Calculated properties

cotunnite hafnia (space group Pnma), for T = 600 K
functional: r2SCAN
phonon frequency below which 50% of the heat is carried for a grain size of 100 nm: 115 cm-1
phonon frequency below which 90% of the heat is carried for a grain size of 100 nm: 489 cm-1

Co2FeSnO6 (space group R3), for T = 600 K
functional: r2SCAN+U
phonon frequency below which 50% of the heat is carried for a grain size of 100 nm: 96 cm-1
phonon frequency below which 90% of the heat is carried for a grain size of 100 nm: 215 cm-1

BiMg2InO6 (space group R3), for T = 600 K
functional: r2SCAN
phonon frequency below which 50% of the heat is carried for a grain size of 100 nm: 77 cm-1
phonon frequency below which 90% of the heat is carried for a grain size of 100 nm: 142 cm-1

ZnBeTe2 (space group P-4m2), at 600 K
functional: r2SCAN+rVV10
phonon frequency below which 50% of the heat is carried for a grain size of 100 nm: 66 cm-1
phonon frequency below which 90% of the heat is carried for a grain size of 100 nm: 106 cm-1

CuMg2V2O8 (space group P21/c), for T = 600 K
functional: r2SCAN
phonon frequency below which 50% of the heat is carried for a grain size of 100 nm: 83 cm-1
phonon frequency below which 90% of the heat is carried for a grain size of 100 nm: 287 cm-1

orthorhombic lanthanum disulfide, for T = 300 K
functional: r2SCAN
phonon frequency below which 50% of the heat is carried for a grain size of 100 nm: 65 cm-1
phonon frequency below which 90% of the heat is carried for a grain size of 100 nm: 144 cm-1

Sm2ReO5 (space group P4/n), for T = 300 K
functional: r2SCAN
phonon frequency below which 50% of the heat is carried for a grain size of 100 nm: 58 cm-1
phonon frequency below which 90% of the heat is carried for a grain size of 100 nm: 348 cm-1

pyrochlore ytterbium stannate, for T = 300 K
functional: r2SCAN
phonon frequency below which 50% of the heat is carried for a grain size of 100 nm: 63 cm-1
phonon frequency below which 90% of the heat is carried for a grain size of 100 nm: 265 cm-1

olivine-type LiInGeO4, for T = 300 K
functional: r2SCAN
phonon frequency below which 50% of the heat is carried for a grain size of 100 nm: 64 cm-1
phonon frequency below which 90% of the heat is carried for a grain size of 100 nm: 188 cm-1

CdZn4Te4Se (space group Imm2), for T = 300 K
functional: r2SCAN+rVV10
phonon frequency below which 50% of the heat is carried for a grain size of 100 nm: 46 cm-1
phonon frequency below which 90% of the heat is carried for a grain size of 100 nm: 96 cm-1

Pt2IrO6 (space group C2/m), for T = 600 K
functional: r2SCAN+rVV10
phonon frequency below which 50% of the heat is carried for a grain size of 100 nm: 134 cm-1
phonon frequency below which 90% of the heat is carried for a grain size of 100 nm: 223 cm-1

FeTh2Se5 (space group C2/c), at 300 K
functional: r2SCAN
phonon frequency below which 50% of the heat is carried for a grain size of 100 nm: 38 cm-1
phonon frequency below which 90% of the heat is carried for a grain size of 100 nm: 106 cm-1

Na3CoO2 (space group P42/mnm), at 300 K
functional: r2SCAN
phonon frequency below which 50% of the heat is carried for a grain size of 100 nm: 59 cm-1
phonon frequency below which 90% of the heat is carried for a grain size of 100 nm: 224 cm-1

FeAlO(PO4) (space group P21/c), at 300 K
functional: r2SCAN+U
phonon frequency below which 50% of the heat is carried for a grain size of 100 nm: 74 cm-1
phonon frequency below which 90% of the heat is carried for a grain size of 100 nm: 219 cm-1

Mg2Sn2As3P (space group C2), for T = 600 K
functional: r2SCAN+rVV10
phonon frequency below which 50% of the heat is carried for a grain size of 100 nm: 48 cm-1
phonon frequency below which 90% of the heat is carried for a grain size of 100 nm: 120 cm-1

Dy3BeCrS7 (space group P63), for T = 300 K
functional: r2SCAN
phonon frequency below which 50% of the heat is carried for a grain size of 100 nm: 45 cm-1
phonon frequency below which 90% of the heat is carried for a grain size of 100 nm: 183 cm-1

BaCu2Si2O7 (space group Pnma), at 600 K
functional: r2SCAN
phonon frequency below which 50% of the heat is carried for a grain size of 100 nm: 68 cm-1
phonon frequency below which 90% of the heat is carried for a grain size of 100 nm: 322 cm-1

TiFeRuSn (space group F-43m), for T = 300 K
functional: r2SCAN
phonon frequency below which 50% of the heat is carried for a grain size of 100 nm: 111 cm-1
phonon frequency below which 90% of the heat is carried for a grain size of 100 nm: 241 cm-1

Na4B2O5 (space group C2/c), for T = 300 K
functional: r2SCAN
phonon frequency below which 50% of the heat is carried for a grain size of 100 nm: 69 cm-1
phonon frequency below which 90% of the heat is carried for a grain size of 100 nm: 207 cm-1

NiCoFeO4 (space group Imma), for T = 600 K
functional: r2SCAN+U
phonon frequency below which 50% of the heat is carried for a grain size of 100 nm: 117 cm-1
phonon frequency below which 90% of the heat is carried for a grain size of 100 nm: 310 cm-1

TlSbO2 (space group C2/c), for T = 300 K
functional: r2SCAN+rVV10
phonon frequency below which 50% of the heat is carried for a grain size of 100 nm: 41 cm-1
phonon frequency below which 90% of the heat is carried for a grain size of 100 nm: 365 cm-1

BaAlSiH (space group P3m1), for T = 300 K
functional: r2SCAN
phonon frequency below which 50% of the heat is carried for a grain size of 100 nm: 83 cm-1
phonon frequency below which 90% of the heat is carried for a grain size of 100 nm: 282 cm-1

BaAgP (space group P63/mmc), at 300 K
functional: r2SCAN+rVV10
phonon frequency below which 50% of the heat is carried for a grain size of 100 nm: 72 cm-1
phonon frequency below which 90% of the heat is carried for a grain size of 100 nm: 121 cm-1

Hg-1223 (Hg-1223), for T = 300 K
functional: r2SCAN
phonon frequency below which 50% of the heat is carried for a grain size of 100 nm: 136 cm-1
phonon frequency below which 90% of the heat is carried for a grain size of 100 nm: 368 cm-1

double perovskite Sr2LuIrO6, for T = 600 K
functional: r2SCAN
phonon frequency below which 50% of the heat is carried for a grain size of 100 nm: 66 cm-1
phonon frequency below which 90% of the heat is carried for a grain size of 100 nm: 194 cm-1

BaGeS2 (space group P21/c), at 600 K
functional: r2SCAN+rVV10
phonon frequency below which 50% of the heat is carried for a grain size of 100 nm: 46 cm-1
phonon frequency below which 90% of the heat is carried for a grain size of 100 nm: 175 cm-1

CsNa2Be6(BO3)5 (space group C2), for T = 300 K
functional: r2SCAN
phonon frequency below which 50% of the heat is carried for a grain size of 100 nm: 342 cm-1
phonon frequency below which 90% of the heat is carried for a grain size of 100 nm: 602 cm-1

Sc2O2(SeO3) (space group P21/c), for T = 300 K
functional: r2SCAN
phonon frequency below which 50% of the heat is carried for a grain size of 100 nm: 67 cm-1
phonon frequency below which 90% of the heat is carried for a grain size of 100 nm: 288 cm-1

Ag2ZrTeO6 (space group R-3), for T = 300 K
functional: r2SCAN
phonon frequency below which 50% of the heat is carried for a grain size of 100 nm: 122 cm-1
phonon frequency below which 90% of the heat is carried for a grain size of 100 nm: 239 cm-1

CuCoPtS4 (space group Imma), for T = 600 K
functional: r2SCAN
phonon frequency below which 50% of the heat is carried for a grain size of 100 nm: 72 cm-1
phonon frequency below which 90% of the heat is carried for a grain size of 100 nm: 171 cm-1

BaAu2SnS4 (space group C2221), for T = 300 K
functional: r2SCAN+rVV10
phonon frequency below which 50% of the heat is carried for a grain size of 100 nm: 34 cm-1
phonon frequency below which 90% of the heat is carried for a grain size of 100 nm: 71 cm-1

Ba3ZnIrO6 (space group C2/c), for T = 300 K
functional: r2SCAN
phonon frequency below which 50% of the heat is carried for a grain size of 100 nm: 50 cm-1
phonon frequency below which 90% of the heat is carried for a grain size of 100 nm: 141 cm-1